First-principles data

Zr₄N₃ (C2/m, no. 12) by r2SCAN -> elastic constant C46 -1.7 GPa
pyrochlore Eu₂Hf₂O₇ by r2SCAN -> elastic constant C11 301 GPa, elastic constant C12 104 GPa, elastic constant C44 95.6 GPa
Sr₂GdMoO₆ (P2₁/c, no. 14) by r2SCAN+U -> elastic constant C44 61.4 GPa, elastic constant C55 54.6 GPa, elastic constant C66 75.1 GPa, elastic constant C15 4.6 GPa, elastic constant C25 6.7 GPa, elastic constant C35 -10.8 GPa
V₂CrFe (P4/mmm, no. 123) by r2SCAN -> elastic constant C11 282 GPa, elastic constant C12 42.7 GPa, elastic constant C13 38.1 GPa, elastic constant C33 299 GPa, elastic constant C44 83.4 GPa, elastic constant C66 78.2 GPa
K₂FeF₄ (I4/mmm, no. 139) by r2SCAN+U -> elastic constant C11 93.9 GPa, elastic constant C12 19.7 GPa, elastic constant C13 28.9 GPa, elastic constant C33 95.2 GPa, elastic constant C44 14.5 GPa, elastic constant C66 15.0 GPa
CrTaO₄ (C2/m, no. 12) by r2SCAN+U -> elastic constant C46 -4.0 GPa
C12H32N2O9 (C2) by r2SCAN+rVV10 -> elastic constant C46 -0.7 GPa
Ti₆Ir₅Ga (C2/m, no. 12) by r2SCAN -> elastic constant C46 22.0 GPa
CaMnFeAs₂ (I-4m2, no. 119) by r2SCAN (remark: elastically unstable) -> elastic constant C11 109 GPa, elastic constant C12 43.1 GPa, elastic constant C13 35.5 GPa, elastic constant C33 84.2 GPa, elastic constant C44 1.0 GPa, elastic constant C66 38.0 GPa
MgCoO₃ (P-1, no. 2) by r2SCAN+U -> elastic constant C44 99.7 GPa, elastic constant C55 94.4 GPa, elastic constant C66 105 GPa, elastic constant C14 9.2 GPa, elastic constant C15 3.1 GPa, elastic constant C16 -3.3 GPa
Mn₂SnV₃(PO₄)₆ (P1, no. 1) by r2SCAN+U -> elastic constant C45 5.4 GPa, elastic constant C46 0.2 GPa, elastic constant C56 -0.7 GPa
AgGaTeSe (Cc, no. 9) by r2SCAN+rVV10 and r2SCAN -> elastic constant C44 23.1 GPa, elastic constant C55 22.0 GPa, elastic constant C66 12.4 GPa, elastic constant C15 -2.4 GPa, elastic constant C25 2.9 GPa, elastic constant C35 -0.1 GPa